1. Cr₂TaMoC₄ (No. 10): vdW-DF2 computed VBM–CBM gap 0.00 eV
2. Pb₃SnS₄ (No. 166), pressurized to 4 GPa: HSE06 computed VBM–CBM gap 0.22 eV
3. NH₄CsCl₂ (No. 141): HSE06 computed VBM–CBM gap 5.83 eV
4. C₂₆H₁₈N₄Ni (No. 36), pressurized to 4.5 GPa: HSE06 computed VBM–CBM gap 1.86 eV
5. ordered BaTe₀.₇₅S₀.₂₅ (No. 13): HSE06 computed VBM–CBM gap 2.32 eV
6. Ba(IO₃)₂·H₂O (No. 15): r2SCAN+rVV10, corrected for spin-orbit coupling computed VBM–CBM gap 4.13 eV
7. Pb3CdSSe3 (Cm), (010) surface, 8.4 Å film: PBEsol computed VBM–CBM gap 1.29 eV
8. KSr₂LaTe₄ (No. 10): HSE06 computed VBM–CBM gap 1.65 eV
9. GaO (Pbca): rev-vdW-DF2 computed VBM–CBM gap 1.65 eV
10. NaBa₂O₆At (No. 225), uniaxially strained by -1.2% along [001]: HSE06 computed VBM–CBM gap 2.90 eV
11. Ba₃SrMo₂O₉ (No. 164): HSE06 computed VBM–CBM gap 1.03 eV
12. Sr₂Ca₂Bi₂Se (No. 139), pressurized to 1 GPa: SCAN computed VBM–CBM gap 0.73 eV
13. β-ZrSi (No. 63), uniaxially strained by +0.75% along [100]: HSE06 computed VBM–CBM gap 0.00 eV; vs experimental value: unstrained ZrSi (phase not stated): band gap = 0 eV (metallic, no gap)
14. ordered Mg₀.₂Cd₀.₂Hg₀.₆Te (No. 160): HSE06 computed VBM–CBM gap 0.58 eV
15. YBS₃ (No. 14): HSE06 computed VBM–CBM gap 2.86 eV
16. K2ZrTiO6 (Cm), -0.8% uniaxial strain along [100]: HSE06 computed VBM–CBM gap 3.87 eV
17. Pb2ZrO2Se2 (I4/mmm), +3% uniaxial strain along [110], other dimensions held: SOGGA computed VBM–CBM gap 1.01 eV
18. alpha-ThSi2-type LaSi₂: r2SCAN0 computed VBM–CBM gap 0.00 eV; vs experimental value: band gap = 0 eV (tetragonal, a metal, no gap)
19. ordered LaTa₀.₅Nb₀.₅O₄ (No. 5), -0.8% (100) biaxial strain: HSE06 computed VBM–CBM gap 5.39 eV
20. NaScP2O7 (C2): HSE06 computed VBM–CBM gap 6.92 eV
21. V₂CrS₆ (No. 162): HSE06 computed VBM–CBM gap 0.00 eV
22. MnThU₃N₈ (No. 107): r2SCAN computed VBM–CBM gap 0.39 eV
23. MgPd₅Al (No. 123): r2SCAN computed VBM–CBM gap 0.00 eV
24. La₂Y₃Mg (No. 2): r2SCAN computed VBM–CBM gap 0.00 eV